Computed values

Y3SiN in Cmcm, +1% biaxial strain in the (001) plane by DFT (r2SCAN) → longest distance from Y to its first shell of neighbours 2.486 Å, strain normal to the (001) plane -0.597 %